Within r²SCAN+rVV10, monoclinic Se₃Tl₃Y (space group #11) is found to have an average Bader charge of Tl of 0.48 e, an average Bader charge of Y of 1.95 e and an average Bader charge of Se of -1.13 e.

Within r2SCAN, cubic Ba₃Cu₄Pd₄ (space group #217) is found to have an average Bader charge of Ba of 1.23 e, an average Bader charge of Pd of -0.64 e and an average Bader charge of Cu of -0.28 e.

Within r2SCAN, A-type O₃Y₂ (space group #164) is found to have an average Bader charge of Y of 2.20 e and an average Bader charge of O of -1.46 e.

Within r²SCAN+U, Rb4Ag3NpBr12 (space group Im-3m) is found to have an average Bader charge of Rb of 0.90 e, an average Bader charge of Ag of 0.60 e, an average Bader charge of Np of 2.09 e and an average Bader charge of Br of -0.62 e.

Within r2SCAN, monoclinic Al₄La₃Mg₇ (space group #12) is found to have an average Bader charge of La of 1.21 e, an average Bader charge of Mg of 1.07 e and an average Bader charge of Al of -2.77 e.

tetragonal GeRu₂Zn₂ (space group #127) was studied in r2SCAN, where its average Bader charge of Ru equals -0.46 e, its average Bader charge of Zn equals 0.35 e and its average Bader charge of Ge equals 0.23 e.

Within r²SCAN+U+rVV10, monoclinic Cl₆CrIn₂Zn (space group #8) is found to have an average Bader charge of Zn of 1.18 e, an average Bader charge of In of 0.81 e, an average Bader charge of Cr of 1.39 e and an average Bader charge of Cl of -0.70 e.

tetragonal PbSe₂ (space group #140) was studied in r²SCAN+rVV10, where its average Bader charge of Pb equals 0.97 e and its average Bader charge of Se equals -0.49 e.